Calculated properties

HSE06 run on NbIrCo (space group P6₃/mmc), at 8 GPa finished: volume per atom = 13.2 Å³ per atom
r²SCAN+rVV10 run on C₁₄H₇N₃O₆ (space group P2/c) finished: volume per atom = 10.4 Å³ per atom
r2SCAN run on Be₃AlH₉ (space group Cc) finished: volume per atom = 8.4 Å³ per atom
MACE-MPA-0 (machine-learned potential) run on HfNb5N6 (space group P-6m2) finished: volume per atom = 11.0 Å³ per atom